compound, symmetry, method, result
GaMg4Ni5, P4/m, r²SCAN, unit cell volume 133.3 Å³; number of formula units Z 1
layered LiCrO2, R-3m, vdW-DF-cx, unit cell volume (hexagonal axes) 105.6 Å³; number of formula units Z 3; volume per atom 8.798 Å³
AcH2F, P63/mmc, r²SCAN, unit cell volume (8 atoms) 118.8 Å³
Na4AsI, I4/mmm, LDA, volume of the unit cell (Z = 2) 351.9 Å³
Ti3MgN4, Cmmm, r²SCAN, unit-cell volume 152.6 Å³; number of atoms in the cell 16
Li6Al, R-3m, r²SCAN, cell volume (hexagonal axes) 386.8 Å³; number of formula units Z 3
TiWC, P3m1, PET-OMat-S (machine-learned potential), unit cell volume 37.99 Å³; number of atoms in the cell 3; volume per atom 12.66 Å³
SnGe3Te4, Pmmm, r²SCAN, volume of the unit cell 224.3 Å³; number of formula units Z 1
CuLi2O2, Immm, r²SCAN, conventional cell volume (10 atoms) 96.87 Å³; volume per atom 9.687 Å³
Sn2CaSe3, P-3m1, SCAN+rVV10, cell volume V (Z = 1) 162.3 Å³
SnThO2F2, P4mm, optB86b-vdW, unit-cell volume 100.9 Å³; number of formula units Z 1; volume per atom 16.81 Å³
BaBrI, P-62m, PET-OMat-S+D3(BJ) (machine-learned potential), volume of the conventional unit cell (9 atoms) 331.6 Å³